formula & space group & case & theory & remark & result & lab value \\
\hline
tetragonal Rb₃AuCl₂ & I4/mmm & - & r2SCAN+rVV10 & - & in-plane (ab) electron effective mass 0.33 m₀ & - \\
tetragonal Cu₂AsS₄ & I4̄2m & - & HSE06 & - & theoretical band gap 0.0 eV & - \\
W2C & P-31m & (11-21) surface, ending in half a plane of C over 3 W & r2SCAN & - & E_vac − EF 4.7 eV & W2C (phase not stated): work function = 4.58 eV (Richardson value, A = 190 A/cm2K2, thermionic emission) \\
orthorhombic Ba₂PdZn₅ & Cmcm & - & r2SCAN & - & 400–700 nm absorption cross section per volume of a sphere in water in the small-particle limit 21 μm²/μm³; 700–1350 nm absorption cross section per volume of a sphere in water in the small-particle limit 4.2 μm²/μm³ & - \\
tetragonal Sc₂OsAu & P4/mmm & - & r2SCAN & - & average volume per atom 18 Å³ per atom & - \\
trigonal sodium hexachloroplumbate (Na₂PbCl₆) & P3̄m1 & - & HISS+SOC & - & frequency of the lowest Γ-point optical mode (negative values denote imaginary frequencies) -66.08 1/cm & - \\
scheelite-type yttrium orthovanadate & - & yttrium-on-vanadium antisite (Y_V) & r2SCAN with HSE06 band edges & further charges may be stable & number of unpaired spins in charge state +2 0.00; number of unpaired spins in charge state -1 1; number of unpaired spins in charge state -2 0.00 & - \\
Sr3IrO6 & P21/c & - & r2SCAN & - & elastic modulus c44 49.6 GPa; elastic modulus c55 38.9 GPa; elastic modulus c66 64.5 GPa; elastic modulus c15 -3.9 GPa; elastic modulus c25 14.0 GPa; elastic modulus c35 -14.6 GPa & - \\
Zr₂InC MAX phase & - & holes & HSE06 with spin–orbit coupling & - & Seebeck coefficient at 300 K and a carrier concentration of 1e+18 cm⁻³ -1 μV K⁻¹; Seebeck coefficient at 300 K and a carrier concentration of 1e+19 cm⁻³ -1 μV K⁻¹; Seebeck coefficient at 300 K and a carrier concentration of 1e+20 cm⁻³ -1 μV K⁻¹; Seebeck coefficient at 300 K and a carrier concentration of 1e+21 cm⁻³ 0 μV K⁻¹ & - \\
GaAsSb (Sb content 25%)/In₀.₁₂₅Al₀.₁₂₅Ga₀.₇₅As heterostructure on a (001) GaAs substrate & - & - & HSE06 with spin–orbit coupling & - & conduction band offset Ec(second layer) − Ec(first layer) -0.0483 eV; valence band offset Ev(first layer) − Ev(second layer) 0.387 eV; theoretical band gap of the first layer 0.941 eV; theoretical band gap of the second layer 1.28 eV & - \\
tetragonal Ag₂RhF₆ & P4₂/mnm & neutral silver-site vacancy (V_Ag), Ag-rich & r2SCAN & - & formation energy before geometry optimization 1.68 eV; variation of the total magnetic moment 1 μ_B & - \\
Fm-3m Al(111) on F-43m GaSb(110) & - & - & r2SCAN+rVV10 with HSE06 band edges & this method failed a lab check: a barrier's change between two metals on one substrate & Schottky barrier height for electrons 0.452 eV; Schottky barrier height for holes 0.162 eV & Al on GaSb: Schottky barrier for electrons = 0.6 eV (300 K, n-type, highest reported value) \\
Rb3K2TlF6 & C2/m & - & r2SCAN & - & bulk modulus 33 GPa & - \\
tetragonal LaYCd₆ & P4/mmm & superlattice period 1 + 1 & AM05 & - & DOS within ~0.4 eV of EF 0.363 states/eV per atom & - \\
BaCuAl2 & R-3m & - & r2SCAN & - & 400–700 nm absorption cross section per volume of a sphere in water in the small-particle limit 17 μm²/μm³; 700–1350 nm absorption cross section per volume of a sphere in water in the small-particle limit 9.3 μm²/μm³ & - \\
orthorhombic W₂RhPt₅ & Amm2 & - & r2SCAN & - & W 5d PDOS at EF (states/eV/W atom) 0.55; Rh 4d PDOS at EF (states/eV/Rh atom) 0.38; Pt 5d PDOS at EF (states/eV/Pt atom) 0.18 & - \\
tetragonal Ti₂Co₂Pd & P4/mbm & - & r2SCAN & - & bulk modulus 166 GPa & - \\
monoclinic KIrCl₄ & C2/c & - & r2SCAN+rVV10 & - & mean Bader charge on potassium atoms 0.88 e; mean Bader charge on iridium atoms 1.05 e; mean Bader charge on chlorine atoms -0.48 e & - \\
rhombohedral Hf₂V₃Ni & R3̄m & fixed Ta₂V₃Ni cell & HSE06 & - & frequency of the lowest Γ-point optical mode (negative values denote imaginary frequencies) 124.5 1/cm & - \\
triclinic Ca₃Al₃N₅ & P1̄ & - & r2SCAN & - & electron Fröhlich parameter αe 1.46; electron-polaron binding energy Eb 87 meV; electron polaron effective mass 0.51 m₀; Fröhlich α (holes) 3.46; hole polaron binding energy 215 meV & - \\
monoclinic YFeF₆ & C2/m & - & HSE06 & - & theoretical band gap 5.3 eV & - \\
monoclinic Hf₂CuSi & P2₁/m & - & r2SCAN & - & Im ε_inter at ħω = 0.5 eV 58; Im ε_inter at ħω = 0.75 eV 40; Im ε_inter at ħω = 1 eV 30; Im ε_inter at ħω = 1.25 eV 22; Im ε_inter at ħω = 1.5 eV 16; Im ε_inter at ħω = 2 eV 13 & - \\
osmium on top of 4H-SiC(0001̄) & - & - & r2SCAN & - & energy per unit interface area 2.01 J/m2 & - \\
Mg2Sc7InZrTe14Se2 & R3m & - & r2SCAN & - & average volume per atom 31 Å³ per atom & - \\
monoclinic Tl₂PbPuS₄ & P2/m & - & r2SCAN+rVV10 & - & formation energy per atom -1.0 eV atom⁻¹ & - \\
monoclinic Rb₄Hg₂O (110) & C2/m & thickness t = 4.1 Å & HSE06 & doubtful: it includes the strain energy of another functional's geometry & specific surface energy 0.2 J/m2 & - \\
Sr2MnSbO6 & I4/m & - & r2SCAN & - & bulk modulus 151 GPa & - \\
orthorhombic Sr₃Pd₂Sb₃ & Cmcm & - & r2SCAN+rVV10 & - & intraband plasma frequency 2.55 eV; vF,rms 4.99 ×10⁵ m/s; resistivity–mean free path product (ρλ) 39.8 ×10⁻¹⁶ Ω m²; min. plasma freq. 2.04 eV; highest plasma frequency ωp in any direction 3.12 eV; product of resistivity and electron mean free path along the most favourable axis 28.2 ×10⁻¹⁶ Ω m² & - \\
triclinic C₁₀H₁₁ClN₂OS & P1̄ & - & r2SCAN+rVV10 & - & electron effective mass m* along a direction tilted 14° from the reciprocal axis a* 3.0 m₀; electron mass 10° off the c-axis 5.8 m₀; electron effective mass at 8° from the normal to the ac plane 22 m₀ & - \\
tetragonal Lu₂WO₆ & I4̄2m & - & PET-MAD-S 1.6 (machine-learned potential) & - & frequency of the lowest Γ-point optical mode (negative values denote imaginary frequencies) 65.06 1/cm & - \\
tetragonal YAl₈ & I4/mmm & - & r2SCAN & - & mean imaginary dielectric constant ε₂ due to interband transitions at wavelengths of 800 to 2500 nm 86 & - \\
tetragonal Cs₂TlAg₃Cl₆ & P4/mmm & - & r2SCAN+rVV10 & - & formation energy per atom -1.2 eV atom⁻¹ & - \\